r²SCAN gives Ce4CuOS6 [P63mc, No. 186] an energy above the convex hull of 0.0 meV/atom, a cohesive energy of the solid of 5.67 eV atom⁻¹, a DOS at EF of 0.96 per eV per atom, a Sommerfeld parameter γ from the bare DOS at EF of 27.2 mJ/(mol K²) and a volumetric mass density of 5.43 g cm⁻³.
r²SCAN predicts that Sc3MgO [Pm-3m] has an energy above the convex hull of 0.0 meV/atom, a cohesive energy of the solid of 4.65 eV atom⁻¹, a DOS at EF of 0.52 per eV per atom, a Sommerfeld parameter γ from the bare DOS at EF of 6.10 mJ/(mol K²) and a volumetric mass density of 3.24 g cm⁻³.
r²SCAN predicts that RbAu4In2 [I4/mcm] has an energy above the convex hull of 2 meV/atom, a cohesive energy of the solid of 3.06 eV atom⁻¹, a DOS at EF of 0.28 per eV per atom, a Sommerfeld parameter γ from the bare DOS at EF of 4.55 mJ/(mol K²), a volumetric mass density of 11.05 g cm⁻³ and an energy of formation including the spin-orbit interaction of -0.310 eV atom⁻¹.
r²SCAN+rVV10 predicts that melt-quenched amorphous Si–Y–Al–O (19.2 at.% Si, 10.8 at.% Y, 6.1 at.% Al and 63.8 at.% O) (remark: a learned potential made the glass) has a phonon entropy Sph (T = 300 K) of 1.92 k_B per atom and a zero-point vibrational energy of 90.2 meV/atom.
PBEsol+DMFT predicts that Fe4InTi [F-43m, No. 216] (+2.4% biaxial strain in the (111) plane, other dimensions held) has an electronic specific heat coefficient Cel/T of 76.92 mJ/(mol K²).
PBEsol+DMFT gives Al2CoMn [P4/mmm, No. 123] an electronic specific heat coefficient Cel/T of 29.824 mJ/(mol K²).
r²SCAN+rVV10 predicts that Ba2HfS6Sc [Fm-3m, No. 225] has an energy above the convex hull of 87 meV/atom, a cohesive energy of the solid of 5.46 eV atom⁻¹, a DOS at EF of 0.39 per eV per atom, a Sommerfeld parameter γ from the bare DOS at EF of 9.3 mJ/(mol K²), a volumetric mass density of 4.64 g cm⁻³ and an energy of formation including the spin-orbit interaction of -2.074 eV atom⁻¹.
r²SCAN, harmonic gives ditantalum nitride (Ta2N) [P-31m, No. 162] an edge wavenumber ratio ν_high/ν_low for the first gap in the r2SCAN lattice vibration spectrum (1 in the absence of a gap) of 2.17, a zero-point energy EZP from r2SCAN phonons of 55.0 meV/atom and a vibrational contribution to the entropy at 298 K using the r²SCAN functional of 75.0 J/(mol K). Measurements on Ta2N (hexagonal) find a standard entropy of 74.5 J/(mol K) (298 K).
r²SCAN gives Pd7Se4 [P21212, No. 18] an energy above the convex hull of 0.0 meV/atom, a cohesive energy of the solid of 3.83 eV atom⁻¹, a DOS at EF of 0.44 per eV per atom, a Sommerfeld parameter γ from the bare DOS at EF of 11.4 mJ/(mol K²) and a volumetric mass density of 9.12 g cm⁻³. When it is measured, the density is 9.39 g/cm³ (annealed at 405 C).
harmonic phonons in HSE06 (as a correction to r²SCAN's) predicts that CdSnAsP [Cc] (element: Sn) has a HSE06 ratio of the top to the bottom of the first phonon gap (1 if gapless) of 1.09, a harmonic ZPVE at the HSE06 level of 32.1 meV/atom, a vibrational entropy at 298 K (HSE06) of 142.8 J/(mol K), a heat capacity at 298 K in the harmonic approximation (HSE06) of 92.8 J/(mol K), a mean vibration frequency ⟨ω⟩ of tin atoms at the HSE06 level of 137 1/cm and an average force constant of tin (HSE06) of 178 N/m.
PBEsol+DMFT predicts that the (110) surface of Bi2Pd [Fm-3m] (7.2 Å film) has an electronic specific heat coefficient Cel/T of 3.783 mJ/(mol K²).
PBEsol+DMFT predicts that TaRuCu4 [F-43m] has an electronic specific heat coefficient Cel/T of 9.456 mJ/(mol K²).
PBEsol+DMFT gives a slab model of the (10-10) surface of AlCu5 (about 8 Å thick ({11-20} on the underlying hexagonal axes), with Co for the outermost Cu) an electronic specific heat coefficient Cel/T of 122.88 mJ/(mol K²).
r²SCAN gives SrZnGa [P-6m2] an energy above the convex hull of 14 meV/atom, a cohesive energy of the solid of 2.45 eV atom⁻¹, a DOS at EF of 0.60 per eV per atom, a Sommerfeld parameter γ from the bare DOS at EF of 4.20 mJ/(mol K²) and a volumetric mass density of 4.95 g cm⁻³.
PBEsol+DMFT gives Ba2IrRhSb2F2 [P-4m2] an electronic specific heat coefficient Cel/T of 11.112 mJ/(mol K²).
r²SCAN predicts that Ba4O6Rh [R-3c, No. 167] has an isochoric molar heat capacity at 50 K of 65 J/(mol K), an isochoric molar heat capacity at 100 K of 132 J/(mol K), an isochoric molar heat capacity at 200 K of 209 J/(mol K), an isochoric molar heat capacity at 298 K of 240 J/(mol K), an isochoric molar heat capacity at 600 K of 265 J/(mol K) and an isochoric molar heat capacity at 1000 K of 271 J/(mol K).
r²SCAN+DMFT at 600 K predicts that MgO6Ti3 [R3, No. 146] has a minimum of the magnetic-ion character at the VBM and at the CBM (DMFT, 0 if gapless or if the gap is set by a wide band) of 0.00 % and an electronic heat capacity coefficient by DMFT of 35 mJ/(mol K²).
PBEsol+DMFT predicts that Cr6SiW [Pm-3, No. 200] has an electronic specific heat coefficient Cel/T of 24.808 mJ/(mol K²).
r²SCAN predicts that CrMn3Rh12 [P4/mmm] has an energy above the convex hull of 8 meV/atom, a cohesive energy of the solid of 5.10 eV atom⁻¹, a DOS at EF of 0.97 per eV per atom, a Sommerfeld parameter γ from the bare DOS at EF of 36.6 mJ/(mol K²) and a volumetric mass density of 11.02 g cm⁻³.
r²SCAN+rVV10 gives BaAg2SnAs [I4mm] an energy above the convex hull of 44 meV/atom, a cohesive energy of the solid of 3.55 eV atom⁻¹, a DOS at EF of 0.25 per eV per atom, a Sommerfeld parameter γ from the bare DOS at EF of 2.95 mJ/(mol K²), a volumetric mass density of 7.33 g cm⁻³ and an energy of formation including the spin-orbit interaction of -0.533 eV atom⁻¹.
r²SCAN+rVV10 gives BaCa2Sb2 [P-3m1, No. 164] a phonon entropy Sph(50 K) of 34.5 J/(mol K), a phonon entropy Sph(100 K) of 89.5 J/(mol K), a phonon entropy Sph(200 K) of 164.5 J/(mol K), a phonon entropy Sph(298 K) of 212.0 J/(mol K), a phonon entropy Sph(600 K) of 297.5 J/(mol K) and a phonon entropy Sph(1000 K) of 361.0 J/(mol K).
r²SCAN, harmonic, at constant volume gives orthorhombic perovskite yttrium scandate (YScO3) a CV(298 K) from r2SCAN harmonic phonons of 98.0 J/(mol K).
r²SCAN gives TiPd4In3 [P4/mmm] an energy above the convex hull of 13 meV/atom, a cohesive energy of the solid of 4.12 eV atom⁻¹, a DOS at EF of 0.56 per eV per atom, a Sommerfeld parameter γ from the bare DOS at EF of 10.48 mJ/(mol K²) and a volumetric mass density of 10.01 g cm⁻³.
r²SCAN+rVV10 predicts that AsCsMn [P4/nmm, No. 129] has a phonon entropy Sph(50 K) of 20.4 J/(mol K), a phonon entropy Sph(100 K) of 51.9 J/(mol K), a phonon entropy Sph(200 K) of 96.3 J/(mol K), a phonon entropy Sph(298 K) of 124.5 J/(mol K), a phonon entropy Sph(600 K) of 175.8 J/(mol K) and a phonon entropy Sph(1000 K) of 213.9 J/(mol K).